First-principles data

With r²SCAN, we obtain for LaPdAl4 (space group Cmcm) a perceptual lightness L* of 82, a colour parameter a* of 0.00, a CIE b* of 1 and a chroma C* of 1.
Calculations on Rh<sub>2</sub>Sr<sub>3</sub>Sb<sub>3</sub> (space group Cmcm, #63) with r2SCAN+rVV10 yield a perceptual lightness L* of 66, a colour parameter a* of 5, a CIE b* of 3 and a chroma C* of 6.
Calculations on Ni<sub>2</sub>RbF<sub>6</sub> (space group Fd-3m, #227) with r2SCAN+U yield a perceptual lightness L* of 15, a colour parameter a* of -3, a CIE b* of -15 and a chroma C* of 16.
Calculations on NiSmAs (space group P-6m2, #187) with r²SCAN yield a perceptual lightness L* of 66, a colour parameter a* of 10, a CIE b* of 12 and a chroma C* of 15.
With r²SCAN, we obtain for Sc<sub>3</sub>BSb (space group Pm-3m, #221) a perceptual lightness L* of 71, a colour parameter a* of 6, a CIE b* of -1 and a chroma C* of 6.
With r²SCAN, we obtain for SrMgZn2Ge2 (space group P-3m1) a perceptual lightness L* of 79, a colour parameter a* of -1, a CIE b* of -3 and a chroma C* of 3.
With r²SCAN, we obtain for ZnHf<sub>3</sub>C<sub>2</sub> (space group P6<sub>3</sub>/mmc, #194) a perceptual lightness L* of 69, a colour parameter a* of 12, a CIE b* of 5 and a chroma C* of 13.
Calculations on Ga<sub>4</sub>Au<sub>4</sub>Ba (space group P4<sub>2</sub>/nmc, #137) with r²SCAN yield a perceptual lightness L* of 85, a colour parameter a* of -1, a CIE b* of 2 and a chroma C* of 2.
Calculations on RhNiB (space group Fdd2, #43) with r²SCAN yield a perceptual lightness L* of 76, a colour parameter a* of 3, a CIE b* of 7 and a chroma C* of 7.
With r²SCAN, we obtain for InIr<sub>3</sub>Sc<sub>2</sub> (space group P-3m1, #164) a perceptual lightness L* of 77, a colour parameter a* of 2, a CIE b* of 14 and a chroma C* of 14.
Calculations on CaMg2Cu9 (space group R-3m) with r²SCAN yield a perceptual lightness L* of 87, a colour parameter a* of 3, a CIE b* of 7 and a chroma C* of 7.
With r²SCAN, we obtain for AuMg<sub>3</sub> (space group P6<sub>3</sub>/mmc, #194) a perceptual lightness L* of 85, a colour parameter a* of 1, a CIE b* of -3 and a chroma C* of 3.
Calculations on Pt<sub>6</sub>LaCa<sub>5</sub> (space group Cmmm, #65) with r²SCAN yield a perceptual lightness L* of 84, a colour parameter a* of -2, a CIE b* of 13 and a chroma C* of 13.
Calculations on ZnMg<sub>11</sub>Sr (space group C2/m, #12) with r²SCAN yield a perceptual lightness L* of 93, a colour parameter a* of 0.00, a CIE b* of 0.00 and a chroma C* of 0.00.
With r²SCAN, we obtain for Ag<sub>4</sub>La<sub>3</sub>Ca (space group P4/mmm, #123) a perceptual lightness L* of 77, a colour parameter a* of -2, a CIE b* of 7 and a chroma C* of 7.
Calculations on Ni<sub>9</sub>CaSi<sub>2</sub> (space group I4<sub>1</sub>/amd, #141) with r²SCAN yield a perceptual lightness L* of 84, a colour parameter a* of 0.00, a CIE b* of 1 and a chroma C* of 1.
Calculations on PdRh<sub>2</sub>NiSc<sub>4</sub> (space group R-3m, #166) with r²SCAN yield a perceptual lightness L* of 69, a colour parameter a* of 11, a CIE b* of 12 and a chroma C* of 17.
Calculations on AuScGe (space group P6<sub>3</sub>mc, #186) with r²SCAN yield a perceptual lightness L* of 78, a colour parameter a* of -1, a CIE b* of -3 and a chroma C* of 3.
With r²SCAN, we obtain for NiPd4Zn5 (space group P4/mmm) a perceptual lightness L* of 79, a colour parameter a* of 3, a CIE b* of 5 and a chroma C* of 6.
With r²SCAN, we obtain for Ni2CuSn (space group Pmmn) a perceptual lightness L* of 75, a colour parameter a* of 0.00, a CIE b* of 6 and a chroma C* of 6.
With r²SCAN, we obtain for MgNi5Al6 (space group Cmmm) a perceptual lightness L* of 77, a colour parameter a* of -1, a CIE b* of -2 and a chroma C* of 2.
Calculations on Bi<sub>2</sub>GaIn<sub>6</sub> (space group C2/m, #12) with r2SCAN+rVV10 yield a perceptual lightness L* of 92, a colour parameter a* of 0.00, a CIE b* of 1 and a chroma C* of 1.
With r²SCAN, we obtain for AlW<sub>2</sub>B (space group P6<sub>3</sub>/mmc, #194) a perceptual lightness L* of 72, a colour parameter a* of 2, a CIE b* of 3 and a chroma C* of 4.
Calculations on Sc5MgAu4 (space group P4/mmm) with r²SCAN yield a perceptual lightness L* of 71, a colour parameter a* of 5, a CIE b* of 11 and a chroma C* of 12.